[EAM (force field)] Ta₃Pd (space group Pm3̄n, cubic): lowest q = 0 optical phonon frequency ν_opt (minus sign if imaginary) = 74.79 cm⁻¹